DFT results

compound & symmetry & theory & remark & energy of formation [eV per atom] \\
\hline
hexagonal ordered Cs0.5K0.5S & P-62m & PBEsol+D3 & doubtful: it includes the strain energy of another functional's geometry & -1.06 \\
monoclinic Ga2Ge2O7 & P2/m & r2SCAN & - & -1.93 \\
Cu3Ni4Ge2 & P-3m1 & r2SCAN+rVV10 & - & -0.14 \\
tetragonal YSc2Mg & I4/mmm & r2SCAN & - & 0.00 \\
Cs3(SeH)Se & P21/c & r2SCAN+rVV10 & - & -1.06 \\
monoclinic Cu2ThI6 & C2/m & r2SCAN+rVV10 & - & -0.86 \\
tetragonal Ta4Mo3 & I4/mmm & r2SCAN & - & -0.17 \\
tetragonal LiMnPt2 & I4/mmm & r2SCAN & - & -0.67 \\